Calculated properties

We ran HSE06 with spin–orbit coupling on 3R-MoSeS (R3m) and found that its undoped Seebeck coefficient with scattering by density of states (900 K) is 609 μV/K.

When rhombohedral Zn8Ag6Mg (R-3, rhombohedral) is calculated with r²SCAN, the resistivity times mean free path along worst axis is 16.3 ×10⁻¹⁶ Ω m².

We ran r²SCAN+rVV10 on Na2PuAgSb2 (Pmc21) and found that its mean Bader basin volume (Na) is 10.6 Å³, its mean Bader basin volume (Pu) is 24.2 Å³, its mean Bader basin volume (Ag) is 24.0 Å³ and its mean Bader basin volume (Sb) is 44.0 Å³.

We ran r²SCAN on tetragonal InPt2Mg2Sc5 (P4/mbm, tetragonal) and found that its interband ε2 (3 eV) is 9.0 and its interband ε2 (5 eV) is 10.

We ran r²SCAN+rVV10 on SiSe (Cmc21) (at 300 K) and found that its median free path (heat carriers) is 26 nm, its median speed (heat carriers) is 3.1 km/s and its median lifetime (heat carriers) is 9.2 ps.

We ran r²SCAN+U+rVV10 on triclinic VInTl2Cl6 (P-1, triclinic) and found that its hole mass (at 22° from the normal to the bc plane) is 2.5 m_e, its hole mass (at 19° from [01−1]) is 3.5 m_e and its hole mass (at 12° from [011]) is 5.9 m_e.

We ran HSE06 on monoclinic YSm2Li3Te6 (C2/m, monoclinic) (remark: 4f levels left out) and found that its calculated least direct gap is 2.15 eV, its calculated band gap with spin-orbit coupling is 1.18 eV and its calculated least direct gap with spin-orbit coupling is 2.05 eV.

We ran r²SCAN on orthorhombic CdZnSSe (Pmc2_1, orthorhombic) and found that its volume is 24 Å³/atom.

When rhombohedral KRbBr2 (R-3m, rhombohedral) is calculated with HSE06, the calculated band gap is 5.6 eV.

When MoS2 (P-6m2) is calculated with r²SCAN+D4, the density is 4.47 g/cm³ and the energy above competing phases is 22 meV/atom. As measured, MoS2 (molybdenite, P63/mmc) has a density of 5.06 g/cm³.

We ran r²SCAN on tetragonal HgMgS2 (I-42d, tetragonal) (temperature: 300 K) and found that its median free path (heat carriers) is 14 nm, its median speed (heat carriers) is 1.6 km/s and its median lifetime (heat carriers) is 9.4 ps.

When YRhTeO6 (P-31c) is calculated with r²SCAN shifted to the HSE06 gap, the onset of direct absorption at 1 per μm is 4.23 eV, the calculated onset above band gap is 0.15 eV, the onset of direct absorption at 10 per μm is 4.47 eV, the direct absorption at 589 nm is 0.00 per μm and the efficiency of an ideal solar cell 0.5 μm thick by direct absorption is 0.0 %.